Na2Ga2GeS6 (space group Fdd2) / r2SCAN / linear pressure coefficient of Eg 74.4 meV/GPa / computed band gap volume deformation potential -2.01 eV / computed aV (lowest direct gap) -2.01 eV / bulk modulus of elasticity 27.1 GPa
gamma-SnF2 / r2SCAN / linear pressure coefficient of Eg -40.6 meV/GPa / computed band gap volume deformation potential 0.60 eV / computed aV (lowest direct gap) 0.10 eV / bulk modulus of elasticity 14.8 GPa [experimental value: SnF2 (monoclinic, C2/c): bulk modulus = 17.19 GPa (single crystal, 293 K, adiabatic, Hill average of single-crystal constants, ultrasonic pulse)]
CoMnO4 (space group C2/c) / r2SCAN+U / linear pressure coefficient of Eg -18.4 meV/GPa / computed band gap volume deformation potential 2.09 eV / computed aV (lowest direct gap) 1.79 eV / logarithmic volume derivative of the magnetic moment 0.70 / bulk modulus of elasticity 114 GPa
C14H20O4 (space group P-1) / r2SCAN+rVV10 / linear pressure coefficient of Eg -27.8 meV/GPa / computed band gap volume deformation potential 0.46 eV / computed aV (lowest direct gap) 0.44 eV / bulk modulus of elasticity 16.6 GPa
Cs2LiY(BH4)6 (space group Fm-3) / r2SCAN / linear pressure coefficient of Eg -46.0 meV/GPa / computed band gap volume deformation potential 0.91 eV / computed aV (lowest direct gap) 0.91 eV / bulk modulus of elasticity 19.8 GPa
Ba3P2Se8 (space group P2_1/c) / r2SCAN+rVV10 / linear pressure coefficient of Eg -59.8 meV/GPa / computed band gap volume deformation potential 1.99 eV / computed aV (lowest direct gap) 1.99 eV / bulk modulus of elasticity 33.3 GPa
Ca2YBiO6 (space group R3) / r2SCAN / linear pressure coefficient of Eg 52.3 meV/GPa / computed band gap volume deformation potential -6.59 eV / computed aV (lowest direct gap) -7.05 eV / bulk modulus of elasticity 126 GPa
Ag2Ga2GeO6 (space group C2/m) / r2SCAN / linear pressure coefficient of Eg 23.5 meV/GPa / computed band gap volume deformation potential -2.85 eV / computed aV (lowest direct gap) -2.14 eV / bulk modulus of elasticity 121 GPa
CaMnSiO4 (space group Cmcm) / r2SCAN+U / linear pressure coefficient of Eg 10.5 meV/GPa / computed band gap volume deformation potential -1.25 eV / computed aV (lowest direct gap) -3.07 eV / logarithmic volume derivative of the magnetic moment 0.06 / bulk modulus of elasticity 119 GPa
TiV(PO4)3 (space group R3c) / r2SCAN / linear pressure coefficient of Eg 7.4 meV/GPa / computed band gap volume deformation potential -0.50 eV / bulk modulus of elasticity 67.3 GPa
BaLa2PtO5 (space group P4/mbm) / r2SCAN / linear pressure coefficient of Eg 10.0 meV/GPa / computed band gap volume deformation potential -1.25 eV / computed aV (lowest direct gap) -1.91 eV / bulk modulus of elasticity 125 GPa
RbSm2CuSe4 (space group Cmcm) / r2SCAN+rVV10 (remark: 4f levels left out) / linear pressure coefficient of Eg -41.5 meV/GPa / computed band gap volume deformation potential 2.07 eV / computed aV (lowest direct gap) 1.40 eV / bulk modulus of elasticity 50.0 GPa